DFT results

1. Be2Zn5S4Se3 in R3m: B3LYP calculated bandgap energy 3.16 eV
2. Fr5CuO2Se in P4/mmm: hybrid DFT (HSE06) calculated bandgap energy 1.53 eV